Calculated properties

Compound	Symmetry	Case	Theory	Remark	Result
orthorhombic perovskite ScAlO3	-	Si replacing Al (Si(Al)), growth conditions most conducive to defect formation	r²SCAN with HSE06 band edges	further charges may be stable	formation energy E_f of the defect with charge +1 for a Fermi level at the top of the valence band -3.18 eV; formation energy E_f of the defect with charge 0 for a Fermi level at the top of the valence band 2.56 eV; formation energy E_f of the defect with charge -1 for a Fermi level at the top of the valence band 9.93 eV
CdHgS2	P-4m2	4 + 4 superlattice	PET-MAD-S 1.6 (machine-learned potential)	-	average κ_L at room temperature 1.006 W/m·K; κ_L perpendicular to c at room temperature 1.163 W/m·K; κ_ph ∥ c at room temperature 0.692 W/m·K; direction-averaged lattice contribution to the thermal conductivity at room temperature with every element isotopically pure 1.019 W/m·K
monoclinic Fr2Li3At5	#12	-	r²SCAN+rVV10	-	At 6p electron count per atom (filled states) 5.7; centroid of the occupied At 6p PDOS (E_VBM = 0) -1.08 eV
cubic Si(CN2)2	#224	-	DFT (r2SCAN)	-	highest pure quadrupole resonance frequency of nitrogen 1.59 MHz
monoclinic C8H8N2Se2	#15	pressure: 3 GPa	TASK	doubtful	hole effective mass (harmonic mean over directions) 2.498 m0
MoFe2P12	Pbcn	57Fe Mössbauer spectrum	DFT (r2SCAN)	-	Fe Mössbauer isomer shift with respect to α-iron -0.02 mm/s; quadrupole splitting ΔE_Q of Fe 0.48 mm/s; zz component of the Fe electric-field-gradient tensor in its principal axis system 2.87 ×10²¹ V/m²; quadrupole asymmetry parameter for iron 0.13
TaMoCo5Cu	P4/mmm	-	MACE-MPA-0 (machine-learned potential)	-	Voigt–Reuss–Hill shear modulus 109.9 GPa; E_Hill 284.1 GPa; C11 338.4 GPa; C12 151.1 GPa; C13 183.9 GPa; C33 339.0 GPa
cubic YbCu4Cd(100)	#216	terminated by a half-occupied layer of Cd over 2 Cu	DFT (r2SCAN)	-	displacement of surface cadmium atoms away from the middle of the slab -0.18 Å
monoclinic Rb3BP2	#15	-	r²SCAN+rVV10	-	√⟨u²⟩ per Cartesian component for Rb at 0 K 0.057 Å; √⟨u²⟩ per Cartesian component for B at 0 K 0.069 Å; √⟨u²⟩ per Cartesian component for P at 0 K 0.067 Å
orthorhombic GdNi2SiH	#63	155Gd nuclear gamma resonance (NGR) spectrum	DFT (r2SCAN)	-	isomer shift δ at the Gd site referred to a source embedded in SmPd3 0.43 mm/s; quadrupolar coupling constant at the Gd nucleus -5.35 mm/s; zz component of the Gd electric-field-gradient tensor in its principal axis system -12.1 ×10²¹ V/m²; quadrupole asymmetry parameter for gadolinium 0.97
cubic ZrNiCu4	#216	-	DFT (r2SCAN)	-	Zr 4d electron count per atom (filled states) 3.3; centre of gravity of the occupied Zr 4d states with respect to the Fermi energy -2.56 eV; Ni 3d electron count per atom (filled states) 8.9; centre of gravity of the occupied Ni 3d states with respect to the Fermi energy -1.34 eV; Cu 3d electron count per atom (filled states) 9.7; centre of gravity of the occupied Cu 3d states with respect to the Fermi energy -3.35 eV
Ag6SeS2	C2/m	-	hybrid DFT (HSE06)	-	theoretical E_g (direct) 1.02 eV; theoretical band gap including spin-orbit coupling 0.71 eV
a-Al–Mg–O (28.6 at.% Al, 14.3 at.% Mg and 57.1 at.% O)	-	Ag interstitial (Ag(i))	hybrid DFT (HSE06)	this method missed its lab check; a learned potential made the glass	std. dev. over sites, vertical level vs. VBM, +2 → +1 0.30 eV; std. dev. over sites, vertical level vs. VBM, 0 → +1 0.59 eV; std. dev. over sites, vertical level vs. VBM, -1 → 0 0.43 eV
cubic La4RuIn	#216	-	DFT (r2SCAN)	-	partial DOS of La 5d states at E_F per eV and La atom 0.70; partial DOS of La 4f states at E_F per eV and La atom 0.075; partial DOS of Ru 4d states at E_F per eV and Ru atom 0.27; partial DOS of In 5s states at E_F per eV and In atom 0.032; partial DOS of In 5p states at E_F per eV and In atom 0.36
orthorhombic GaAm3O6	#36	-	r²SCAN shifted to the HSE06 gap	-	index of refraction along a at a wavelength of 589 nm 2.41; index of refraction along b at a wavelength of 589 nm 2.35; RI at 589 nm (along c) 2.38
CaFe2O4-type SrIn2O4	-	-	r²SCAN, of the electrons alone, at long wavelengths	-	refractive index n 2.045; n_max − n_min 0.047